| Compound | Space group | Functional | Theoretical minimum direct band gap [eV] | observed |
|---|---|---|---|---|
| spinel Fe2GeO4 | - | DFT-HSE06 | 2.15 | optical gap = 2.3 eV (spinel, single crystal, approximate, optical absorption edge) |
| zinc blende CdSe | F-43m | DFT-HSE06 | 1.52 | band gap = 1.7 eV (sphalerite, 300 K, direct) |